Computed values

DFT (r2SCAN) predicts that the strontium nickel boride SrNi4B4 (P42/n, #86) has a Sr-4d N(EF) per eV per Sr atom of 0.25, a Ni-3d N(EF) per eV per Ni atom of 0.49 and a B-2p N(EF) per eV per B atom of 0.25.